| crystal | space group | system | theory | directionally averaged tensile surface stress [N/m] |
|---|---|---|---|---|
| Rh2P | Fm-3m | (110) surface, ending in Rh2P over Rh2P | r2SCAN | 2.6 |
| CsCl-type rhodium aluminide (110) surface | - | RhAl termination above RhAl | r2SCAN | 3.6 |
| K₃GdAs₂S₈ (010) surface | #15 | half a layer of K termination above KS₂ | r2SCAN+rVV10 | 0.2 |
| Ru2NbIn | Fm-3m | (110) surface, ending in Ru2NbIn over Ru2NbIn | r2SCAN | 3.6 |